DFT results

Crystal & Symmetry & Case & Theory & Ead of C using RPBE [eV] & RPBE adsorption energy of CH₃ [eV] & RPBE ΔΔE_ads (C − CH₃) [eV] \\
\hline
Pt2In2Pb & P63/mmc & (10-10) surface & RPBE & 3.63 & 0.96 & 2.67 \\